Calculated properties

According to r2SCAN, wurtzite HgSe has a total spin moment of 0.00 μB/formula unit.